Computed values

With r2SCAN+rVV10 with HSE06 band edges, we obtain for interstitial Li in Sc2Te3 in Fddd (growth conditions giving the lowest defect formation energy) an energy of formation for net charge +1 with the electron chemical potential at the VBM of -0.45 eV and an energy of formation for net charge 0 with the electron chemical potential at the VBM of 0.14 eV.
With r2SCAN, we obtain for PdAuCuIn in P-1 a density of electronic states g(E) within roughly 0.4 eV on either side of the Fermi level of 0.334 states/eV per atom.
With r2SCAN+U shifted to the HSE06 gap, we obtain for TlUGeO5 in C2/c a direct absorption edge (α = 1 μm⁻¹) of 3.92 eV, a theoretical optical absorption onset relative to Eg of 0.40 eV, a direct absorption edge (α = 10 μm⁻¹) of 5.04 eV, a 589 nm absorption coefficient due to k-conserving transitions of 0.00 per μm and an ideal solar cell efficiency for a 0.5 μm thick absorber with direct absorption only of 0.2 %.
Calculations on AgCuBr6 in P-1 with r2SCAN+rVV10 yield an effective electron mass in the b direction of 0.52 m0, an electron effective mass at 3° from the normal to the bc plane of 4.8 m0 and an electron effective mass at 30° from [011] of 42 m0.
With r2SCAN, we obtain for La5Sn3Br in P6_3/mcm a theoretical electronic band gap Eg with SOC included of 0.00 eV.
Calculations on Ba3ScTi2O8 in P-3m1 with r2SCAN+U yield an absolute value of the nuclear quadrupole coupling constant of titanium of 25.8 MHz and a Ti NQR frequency ν_NQR (highest line) of 5.53 MHz.
Calculations on MnFeCrO4 in P4_122 with r2SCAN+U yield a local magnetic moment on Mn of 3.99 Bohr magnetons, a local magnetic moment on Fe of -3.96 Bohr magnetons and a local magnetic moment on Cr of 2.50 Bohr magnetons.
Calculations on Sr2Rh3 in Cmce with r2SCAN yield a theoretical band-gap energy of 0.00 eV.
With r2SCAN, we obtain for Ag3Al4 in R3m a σ_abs/V for a small spherical nanoparticle in water at λ = 400–700 nm of 6.5 μm²/μm³ and a σ_abs/V for a small spherical nanoparticle in water at λ = 700–1350 nm of 1.6 μm²/μm³.
With r2SCAN, we obtain for a defect pair of Ta substituting for W and a S monovacancy in tungstenite (WS2) in P6_3/mmc an E_bind for Ta_W^{-1} + V_S^{0} ⇌ (Ta_W–V_S)^{-1} (positive means attraction) of 0.05 eV.
Calculations on amorphous germanium-silicon-tellurium-selenium (20 at.% Ge, 30 at.% Si, 19 at.% Te and 31 at.% Se) with r2SCAN+rVV10 (remark: a learned potential made the glass) yield a specific heat capacity in the harmonic approximation at 500 K of 0.335 J g⁻¹ K⁻¹ and a specific heat capacity in the harmonic approximation at 600 K of 0.339 J g⁻¹ K⁻¹.
With r2SCAN, we obtain for CaCrO4·H2O in Pbca a Cr 3d PDOS per atom integrated over occupied states of 3.9, a centre of gravity of the occupied Cr 3d states with respect to the top of the valence band of -3.46 eV, an O 2p PDOS per atom integrated over occupied states of 4.8, a centre of gravity of the occupied O 2p states with respect to the top of the valence band of -2.11 eV, a H 1s PDOS per atom integrated over occupied states of 0.3 and a centre of gravity of the occupied H 1s states with respect to the top of the valence band of -6.44 eV.
With r2SCAN, we obtain for MoPd4Au in Pmmm an interband imaginary permittivity ε″ at 0.5 eV of 60, an interband imaginary permittivity ε″ at 0.75 eV of 58, an interband imaginary permittivity ε″ at 1 eV of 56, an interband imaginary permittivity ε″ at 1.25 eV of 52, an interband imaginary permittivity ε″ at 1.5 eV of 45 and an interband imaginary permittivity ε″ at 2 eV of 35.
Calculations on Al substituting for Zn in NaAgZnF4 in Imma with DD-RSH-CAM yield an E(+1/-1) - E_VBM of 6.72 eV and an E_CBM - E(+1/-1) of 0.71 eV.
Calculations on Mn3Al2Si3O12 in Ia-3d with harmonic phonons (r2SCAN+U, with PBEsol+U's Born charges) yield a lowest q = 0 optical phonon wavenumber at the r2SCAN+U level (negative for an unstable mode) of 103 cm⁻¹, a mean phonon wavenumber at the r²SCAN+U level of 463 cm⁻¹, a zero-point vibrational energy (ZPVE) calculated with r2SCAN+U of 86.1 meV atom⁻¹, a maximum phonon frequency ω_max calculated with r²SCAN+U of 1030 cm⁻¹, a one-dimensional root-mean-square displacement of oxygen at 0 K from r2SCAN+U of 0.0519 Å and a ⟨F⟩_O (r2SCAN+U) of 304 N/m.
Calculations on HoH3 in P-3c1 with HSE06 yield a relaxation-time-normalized electrical conductivity of the undoped crystal parallel to the a axis at 300 K of 0.025 ×10¹⁸ per Ω m s, a relaxation-time-normalized electrical conductivity of the undoped crystal parallel to the a axis at 600 K of 0.39 ×10¹⁸ per Ω m s, a relaxation-time-normalized electrical conductivity of the undoped crystal parallel to the a axis at 900 K of 1.2 ×10¹⁸ per Ω m s, a σcc/τ at zero doping and T = 300 K of 0.026 ×10¹⁸ per Ω m s, a σcc/τ at zero doping and T = 600 K of 0.40 ×10¹⁸ per Ω m s and a σcc/τ at zero doping and T = 900 K of 1.2 ×10¹⁸ per Ω m s.
Calculations on C8H14N4NiO8 in C2/c with r2SCAN+rVV10 yield an opposite-spin valence band edge below the VBM of 0.12 eV and an energy of the other spin channel's band edge above the conduction band minimum of 0.10 eV.
With r2SCAN+rVV10, we obtain for MoVTe4 in P-3m1 (+1% biaxial strain in the (0001) plane) a net magnetization of 0.17 μ_B/atom.
Calculations on MgIn2HfO6 in R-3 (uniaxially strained by -1.5% along [1-100]) with optB88-vdW yield an electron effective mass of 0.34 m0.
With r2SCAN, we obtain for Ba2SrRuO6 in I4/m (temperature: 300 K) a cutoff frequency for 50% of the phonon heat transport in 100 nm grains of 81 cm⁻¹ and a cutoff frequency for 90% of the phonon heat transport in 100 nm grains of 400 cm⁻¹.
Calculations on ThPa2Pu3P6 in C2/m with r2SCAN yield a net magnetization of 1.31 μ_B/atom.
Calculations on Mg2CdZn4O7 in R3m (uniaxially strained by -4.5% along [0001]) with HLE17 yield a theoretical min. direct gap of 1.875 eV.
With rVV10, we obtain for La2GaSbTe6 in Cm (on the lattice of La2InSbTe6) a lowest zone-center optical phonon frequency (negative if imaginary) of 12.86 cm⁻¹.
With r2SCAN with HSE06 band edges, we obtain for interstitial B in CaB2C2 in I4/mcm (remark: further charges may be stable) an E(+3/+1) - E_VBM of 0.67 eV and an E_CBM - E(+3/+1) of 0.33 eV.
With r2SCAN+rVV10, we obtain for Cs2NiCrSe4 in C2/c a largest on-site spin moment (sphere-integrated) of 1.81 Bohr magnetons.
With r2SCAN and r2SCAN+rVV10, we obtain for cinnabar-type HgSe a high-frequency dielectric constant ε∞ of 10.1, an ionic contribution to the dielectric constant of 12.9, a refractive index of 3.18, a birefringence of 0.382, a R (below Eg) of 0.272 and an electronic polarizability of 9.38 Å³ per formula unit. In experiments on HgSe (F-43m), the electronic permittivity is 12 and the refractive index is 3.46 (at 589 nm).
Calculations on Si0.84375Ge0.0625Sn0.09375/Si0.5Ge0.5 on Si0.5Ge0.5(001) with HSE06 with spin–orbit coupling yield an Ec(Si0.5Ge0.5) - Ec(Si0.84375Ge0.0625Sn0.09375) of 0.177 eV, an Ev(Si0.84375Ge0.0625Sn0.09375) - Ev(Si0.5Ge0.5) of -0.073 eV, a theoretical band gap Eg of Si0.84375Ge0.0625Sn0.09375 of 0.864 eV and a theoretical band gap Eg of Si0.5Ge0.5 of 0.968 eV.
With r2SCAN shifted to the HSE06 gap, we obtain for Ga2SeS2 in Cc a long-wavelength refractive index of 2.40, a high-frequency dielectric constant ε∞ of 5.77, an index of refraction at 589 nm of 2.53, a Δn (long-wavelength limit) of 0.041, a birefringence at 589 nm of 0.045 and an Abbe coefficient of 14.
Calculations on Rb4KHg3F12 in Im-3m with r2SCAN yield a total ms (with SOC) of 0.96 μB per formula unit.
Calculations on MnRh4AuGa2 in P4/mmm with r2SCAN yield an electronic density of states at the Fermi level N(EF) of 0.59 per eV per atom.
Calculations on Sr2MnIr4Ge3 in P-4m2 with r2SCAN yield a worst-axis ρ0λ of 28.7 ×10⁻¹⁶ Ω m².
With r2SCAN, we obtain for Ta4Pt4SiGe3 in Cm a bulk modulus K of 200 GPa.